DFT results

Calculations on amorphous HfSiO$_4$ covered by crystalline Zr$_3$HfC$_4$, with 2 O/nm² at the interface with DFT (r2SCAN) (remark: a learned potential made the glass) yield a vacuum WF of the gate electrode with the dielectric removed of 4.442 eV and a work per unit area to separate the interface without relaxation of 2.513 J/m^2. With DFT (r2SCAN), we obtain for amorphous Al$_2$O$_3$ covered by Pb$_3$Ni (remark: a learned potential made the glass) a vacuum WF of the gate electrode with the dielectric removed of 3.944 eV and a work per unit area to separate the interface without relaxation of 0.235 J/m^2. With DFT (r2SCAN), we obtain for amorphous HfO$_2$ covered by largely disordered IrLu, with 2 O/nm² at the interface (remark: a learned potential made the glass) a vacuum WF of the gate electrode with the dielectric removed of 3.482 eV and a work per unit area to separate the interface without relaxation of 4.386 J/m^2. With DFT (r2SCAN), we obtain for amorphous Al$_2$O$_3$ covered by FeTc (remark: a learned potential made the glass) a vacuum WF of the gate electrode with the dielectric removed of 4.29 eV and a work per unit area to separate the interface without relaxation of 1.99 J/m^2. Calculations on amorphous HfO$_2$ covered by largely disordered Y$_3$Tc, with 4.5 O/nm² at the interface with DFT (r2SCAN) (remark: a learned potential made the glass) yield a vacuum WF of the gate electrode with the dielectric removed of 3.080 eV. With DFT (r2SCAN), we obtain for amorphous HfO$_2$ covered by Nb$_3$Si (remark: a learned potential made the glass) a vacuum WF of the gate electrode with the dielectric removed of 3.76 eV and a work per unit area to separate the interface without relaxation of 2.67 J/m^2. With DFT (r2SCAN), we obtain for amorphous Al$_2$O$_3$ covered by largely disordered RuTl, with 4.5 O/nm² at the interface (remark: a learned potential made the glass) a vacuum WF of the gate electrode with the dielectric removed of 3.991 eV. With DFT (r2SCAN), we obtain for amorphous HfO$_2$ covered by largely disordered PtTl, with 2 O/nm² at the interface (remark: a learned potential made the glass) a vacuum WF of the gate electrode with the dielectric removed of 4.704 eV and a work per unit area to separate the interface without relaxation of 1.762 J/m^2. With DFT (r2SCAN), we obtain for amorphous ZrO$_2$ covered by crystalline Hf$_3$Ta, with 4.5 O/nm² at the interface (remark: a learned potential made the glass) a vacuum WF of the gate electrode with the dielectric removed of 3.968 eV and a work per unit area to separate the interface without relaxation of 3.390 J/m^2. Calculations on amorphous HfSiO$_4$ covered by Os$_3$Cr with DFT (r2SCAN) (remark: a learned potential made the glass) yield a vacuum WF of the gate electrode with the dielectric removed of 4.562 eV and a work per unit area to separate the interface without relaxation of 1.536 J/m^2. Calculations on amorphous HfO$_2$ covered by Ta$_3$W with DFT (r2SCAN) (remark: a learned potential made the glass) yield a vacuum WF of the gate electrode with the dielectric removed of 3.98 eV and a work per unit area to separate the interface without relaxation of 3.35 J/m^2. Calculations on amorphous Al$_2$O$_3$ covered by Pt with DFT (r2SCAN) (remark: a learned potential made the glass) yield a vacuum WF of the gate electrode with the dielectric removed of 5.42 eV and a work per unit area to separate the interface without relaxation of 1.11 J/m^2. With DFT (r2SCAN), we obtain for amorphous Al$_2$O$_3$ covered by crystalline Ti$_3$WN$_4$ (remark: a learned potential made the glass) a vacuum WF of the gate electrode with the dielectric removed of 3.075 eV and a work per unit area to separate the interface without relaxation of 1.391 J/m^2. With DFT (r2SCAN), we obtain for amorphous ZrO$_2$ covered by crystalline Cr$_3$Ag (remark: a learned potential made the glass) a vacuum WF of the gate electrode with the dielectric removed of 4.272 eV and a work per unit area to separate the interface without relaxation of 2.537 J/m^2. With DFT (r2SCAN), we obtain for amorphous HfO$_2$ covered by Ir$_3$Ni (remark: a learned potential made the glass) a vacuum WF of the gate electrode with the dielectric removed of 4.875 eV and a work per unit area to separate the interface without relaxation of 1.792 J/m^2. Calculations on amorphous Al$_2$O$_3$ covered by largely disordered MoPb, with 2 O/nm² at the interface with DFT (r2SCAN) (remark: a learned potential made the glass) yield a vacuum WF of the gate electrode with the dielectric removed of 4.343 eV and a work per unit area to separate the interface without relaxation of 1.030 J/m^2. Calculations on Ir3Ni on amorphous ZrO2 with DFT (r2SCAN) (remark: a learned potential made the glass) yield a vacuum WF of the gate electrode with the dielectric removed of 4.955 eV and a work per unit area to separate the interface without relaxation of 1.918 J/m^2. Calculations on crystalline Ru3Al on amorphous HfO2 with 7 O/nm² between them with DFT (r2SCAN) (remark: a learned potential made the glass) yield a vacuum WF of the gate electrode with the dielectric removed of 5.460 eV and a work per unit area to separate the interface without relaxation of 2.742 J/m^2. Calculations on largely disordered PbPt on amorphous HfO2 with 4.5 O/nm² between them with DFT (r2SCAN) (remark: a learned potential made the glass) yield a vacuum WF of the gate electrode with the dielectric removed of 4.911 eV.